Crystal & Symmetry & Theory & Result \\
\hline
Al3 Ga1 In6 P10 & Pm, No. 6 & r²SCAN & unit cell volume 470.3 Å³; number of formula units Z 1 \\
Al1 Ti2 & Pnma, No. 62 & r²SCAN+D3(BJ) & unit cell volume (Z = 4) 194.4 Å³; volume per atom 16.20 Å³ \\
Cu2 Hf1 Nb1 & R3m, No. 160 & r²SCAN & unit cell volume (hexagonal axes, Z = 39) 2416 Å³ \\
Ga3 In1 O6 & R32, No. 155 & GGA-PBE & unit cell volume (hexagonal axes) 648.7 Å³; number of formula units Z 6 \\